Computed values

formula; symmetry; case; theory; remark; result
CsCa(N3)3·H2O; P-1; holes; r2SCAN+SOC; The holes are so heavy that they may hop rather than move in bands, which the calculation assumes; "thermopower S with 1e+18 carriers/cm³ at room temperature 703 μV/K; thermopower S with 1e+19 carriers/cm³ at room temperature 505 μV/K; thermopower S with 1e+20 carriers/cm³ at room temperature 307 μV/K; thermopower S with 1e+21 carriers/cm³ at room temperature 113 μV/K"
In3AsTeSe2; Cm; p-type carriers; r2SCAN+SOC; The undoped crystal's own electrons and holes change the coefficient by 10 μV/K or more up to 10¹⁹ per cm³ at 900 K, and the second set's often at heavier doping and lower temperature too. Those values hang on the gap, and on giving electrons and holes the same relaxation time. r2SCAN usually makes a gap too narrow. HSE06 gives these bands a gap of 1.10 eV; "thermopower S with 1e+18 carriers/cm³ at room temperature 562 μV/K; thermopower S with 1e+19 carriers/cm³ at room temperature 365 μV/K; thermopower S with 1e+20 carriers/cm³ at room temperature 179 μV/K; thermopower S with 1e+21 carriers/cm³ at room temperature 29 μV/K"
MgIn2Se4; R-3m; holes; HSE06+SOC; -; "thermopower S with 1e+18 carriers/cm³ at room temperature 523 μV/K; thermopower S with 1e+19 carriers/cm³ at room temperature 327 μV/K; thermopower S with 1e+20 carriers/cm³ at room temperature 154 μV/K; thermopower S with 1e+21 carriers/cm³ at room temperature 77 μV/K"
ScGeF7; P21/m; holes; HSE06+SOC; The holes are so heavy that they may hop rather than move in bands, which the calculation assumes; "thermopower S with 1e+18 carriers/cm³ at room temperature 708 μV/K; thermopower S with 1e+19 carriers/cm³ at room temperature 510 μV/K; thermopower S with 1e+20 carriers/cm³ at room temperature 315 μV/K; thermopower S with 1e+21 carriers/cm³ at room temperature 147 μV/K"
chalcopyrite NaPN2; -; n-type carriers; HSE06+SOC; -; "thermopower S with 1e+18 carriers/cm³ at room temperature -477 μV/K; thermopower S with 1e+19 carriers/cm³ at room temperature -282 μV/K; thermopower S with 1e+20 carriers/cm³ at room temperature -112 μV/K; thermopower S with 1e+21 carriers/cm³ at room temperature -29 μV/K"
Ba2MgAsP; Cmc21; n-type carriers; r2SCAN+SOC; -; "thermopower S with 1e+18 carriers/cm³ at room temperature -414 μV/K; thermopower S with 1e+19 carriers/cm³ at room temperature -223 μV/K; thermopower S with 1e+20 carriers/cm³ at room temperature -75 μV/K; thermopower S with 1e+21 carriers/cm³ at room temperature -35 μV/K"
PbC10N2H8Br2; C2/m; holes; r2SCAN+SOC; -; "thermopower S with 1e+18 carriers/cm³ at room temperature 687 μV/K; thermopower S with 1e+19 carriers/cm³ at room temperature 489 μV/K; thermopower S with 1e+20 carriers/cm³ at room temperature 292 μV/K; thermopower S with 1e+21 carriers/cm³ at room temperature 105 μV/K"
PrP5; P21/m; p-type carriers; r2SCAN+SOC; The undoped crystal's own electrons and holes change the coefficient by 10 μV/K or more up to 10¹⁸ per cm³ at 300 K, up to 10²⁰ at 600 K and up to 10²⁰ at 900 K, and the second set's often at heavier doping and lower temperature too. Those values, of which some even have their sign reversed, hang on the gap, and on giving electrons and holes the same relaxation time. r2SCAN usually makes a gap too narrow. In the DFT code and without spin-orbit coupling, HSE06 gives these bands a gap of 0.53 eV; "thermopower S with 1e+18 carriers/cm³ at room temperature 138 μV/K; thermopower S with 1e+19 carriers/cm³ at room temperature 263 μV/K; thermopower S with 1e+20 carriers/cm³ at room temperature 115 μV/K; thermopower S with 1e+21 carriers/cm³ at room temperature 48 μV/K"
fluor-topaz (Al2SiO4F2); -; p-type carriers; r2SCAN+SOC; -; "thermopower S with 1e+18 carriers/cm³ at room temperature 643 μV/K; thermopower S with 1e+19 carriers/cm³ at room temperature 445 μV/K; thermopower S with 1e+20 carriers/cm³ at room temperature 251 μV/K; thermopower S with 1e+21 carriers/cm³ at room temperature 90 μV/K"
Ba(BrO3)2; C2/c; p-type carriers; r2SCAN+SOC; The holes are so heavy that they may hop rather than move in bands, which the calculation assumes; "thermopower S with 1e+18 carriers/cm³ at room temperature 776 μV/K; thermopower S with 1e+19 carriers/cm³ at room temperature 578 μV/K; thermopower S with 1e+20 carriers/cm³ at room temperature 380 μV/K; thermopower S with 1e+21 carriers/cm³ at room temperature 183 μV/K"
Bi6Ti3TeO18; P1; holes; HSE06+SOC; -; "thermopower S with 1e+18 carriers/cm³ at room temperature 713 μV/K; thermopower S with 1e+19 carriers/cm³ at room temperature 515 μV/K; thermopower S with 1e+20 carriers/cm³ at room temperature 318 μV/K; thermopower S with 1e+21 carriers/cm³ at room temperature 136 μV/K"
Cu2MgSnS4; I-42m; holes; r2SCAN+SOC; The undoped crystal's own electrons and holes change the coefficient by 10 μV/K or more up to 10¹⁸ per cm³ at 600 K and up to 10¹⁹ at 900 K, and the second set's often at heavier doping and lower temperature too. Those values, of which some even have their sign reversed, hang on the gap, and on giving electrons and holes the same relaxation time. r2SCAN usually makes a gap too narrow. HSE06 gives these bands a gap of 1.47 eV; "thermopower S with 1e+18 carriers/cm³ at room temperature 584 μV/K; thermopower S with 1e+19 carriers/cm³ at room temperature 389 μV/K; thermopower S with 1e+20 carriers/cm³ at room temperature 214 μV/K; thermopower S with 1e+21 carriers/cm³ at room temperature 84 μV/K"
Ag2HfF6; P-62m; p-type carriers; r2SCAN+SOC; The holes are so heavy that they may hop rather than move in bands, which the calculation assumes; "thermopower S with 1e+18 carriers/cm³ at room temperature 757 μV/K; thermopower S with 1e+19 carriers/cm³ at room temperature 559 μV/K; thermopower S with 1e+20 carriers/cm³ at room temperature 362 μV/K; thermopower S with 1e+21 carriers/cm³ at room temperature 175 μV/K"
MgH4C4O6; C2/c; p-type carriers; HSE06+SOC; The holes are so heavy that they may hop rather than move in bands, which the calculation assumes; "thermopower S with 1e+18 carriers/cm³ at room temperature 737 μV/K; thermopower S with 1e+19 carriers/cm³ at room temperature 539 μV/K; thermopower S with 1e+20 carriers/cm³ at room temperature 340 μV/K; thermopower S with 1e+21 carriers/cm³ at room temperature 140 μV/K"
ordered InSe0.5S0.5; R3m; n-type carriers; r2SCAN+SOC; The undoped crystal's own electrons and holes change the coefficient by 10 μV/K or more up to 10¹⁸ per cm³ at 300 K, up to 10¹⁹ at 600 K and up to 10²⁰ at 900 K, and the second set's often at heavier doping and lower temperature too. Those values hang on the gap, and on giving electrons and holes the same relaxation time. r2SCAN usually makes a gap too narrow. HSE06 gives these bands a gap of 0.49 eV; "thermopower S with 1e+18 carriers/cm³ at room temperature -430 μV/K; thermopower S with 1e+19 carriers/cm³ at room temperature -254 μV/K; thermopower S with 1e+20 carriers/cm³ at room temperature -114 μV/K; thermopower S with 1e+21 carriers/cm³ at room temperature -51 μV/K"
AlTaS4; P2/m; holes; r2SCAN+SOC; The undoped crystal's own electrons and holes change the coefficient by 10 μV/K or more up to 10¹⁸ per cm³ at 300 K, up to 10²⁰ at 600 K and up to 10²⁰ at 900 K, and the second set's often at heavier doping and lower temperature too. Those values, of which some even have their sign reversed, hang on the gap, and on giving electrons and holes the same relaxation time. r2SCAN usually makes a gap too narrow. HSE06 gives these bands a gap of 0.55 eV; "thermopower S with 1e+18 carriers/cm³ at room temperature 218 μV/K; thermopower S with 1e+19 carriers/cm³ at room temperature 288 μV/K; thermopower S with 1e+20 carriers/cm³ at room temperature 149 μV/K; thermopower S with 1e+21 carriers/cm³ at room temperature 61 μV/K"
InGa2N3; Cmc21; p-type carriers; HSE06+SOC; -; "thermopower S with 1e+18 carriers/cm³ at room temperature 603 μV/K; thermopower S with 1e+19 carriers/cm³ at room temperature 406 μV/K; thermopower S with 1e+20 carriers/cm³ at room temperature 220 μV/K; thermopower S with 1e+21 carriers/cm³ at room temperature 77 μV/K"
calciotantite (CaTa4O11); -; p-type carriers; HSE06+SOC; -; "thermopower S with 1e+18 carriers/cm³ at room temperature 535 μV/K; thermopower S with 1e+19 carriers/cm³ at room temperature 340 μV/K; thermopower S with 1e+20 carriers/cm³ at room temperature 172 μV/K; thermopower S with 1e+21 carriers/cm³ at room temperature 92 μV/K"
Pt2SeS; P-4m2; electrons; r2SCAN+SOC; The undoped crystal's own electrons and holes change the coefficient by 10 μV/K or more up to 10¹⁹ per cm³ at 600 K and up to 10¹⁹ at 900 K, and the second set's often at heavier doping and lower temperature too. Those values hang on the gap, and on giving electrons and holes the same relaxation time. r2SCAN usually makes a gap too narrow. HSE06 gives these bands a gap of 1.38 eV; "thermopower S with 1e+18 carriers/cm³ at room temperature -489 μV/K; thermopower S with 1e+19 carriers/cm³ at room temperature -293 μV/K; thermopower S with 1e+20 carriers/cm³ at room temperature -117 μV/K; thermopower S with 1e+21 carriers/cm³ at room temperature -45 μV/K"
low-temperature monoclinic BaBiO3; P21/c; n-type carriers; HSE06+SOC; -; "thermopower S with 1e+18 carriers/cm³ at room temperature -337 μV/K; thermopower S with 1e+19 carriers/cm³ at room temperature -170 μV/K; thermopower S with 1e+20 carriers/cm³ at room temperature -72 μV/K"
pentahydrite (MgSO4·5H2O); -; p-type carriers; HSE06+SOC; The holes are so heavy that they may hop rather than move in bands, which the calculation assumes; "thermopower S with 1e+18 carriers/cm³ at room temperature 788 μV/K; thermopower S with 1e+19 carriers/cm³ at room temperature 590 μV/K; thermopower S with 1e+20 carriers/cm³ at room temperature 391 μV/K; thermopower S with 1e+21 carriers/cm³ at room temperature 191 μV/K"
ordered CdTe0.5Se0.5; P-4m2; p-type carriers; HSE06+SOC; -; "thermopower S with 1e+18 carriers/cm³ at room temperature 414 μV/K; thermopower S with 1e+19 carriers/cm³ at room temperature 237 μV/K; thermopower S with 1e+20 carriers/cm³ at room temperature 114 μV/K; thermopower S with 1e+21 carriers/cm³ at room temperature 33 μV/K"
SrCaCr2O8; I-4m2; holes; r2SCAN+SOC; The holes are so heavy that they may hop rather than move in bands, which the calculation assumes; "thermopower S with 1e+18 carriers/cm³ at room temperature 754 μV/K; thermopower S with 1e+19 carriers/cm³ at room temperature 556 μV/K; thermopower S with 1e+20 carriers/cm³ at room temperature 360 μV/K; thermopower S with 1e+21 carriers/cm³ at room temperature 186 μV/K"
Sb2SeS2; C2/m; p-type carriers; HSE06+SOC; -; "thermopower S with 1e+18 carriers/cm³ at room temperature 496 μV/K; thermopower S with 1e+19 carriers/cm³ at room temperature 299 μV/K; thermopower S with 1e+20 carriers/cm³ at room temperature 116 μV/K; thermopower S with 1e+21 carriers/cm³ at room temperature 55 μV/K"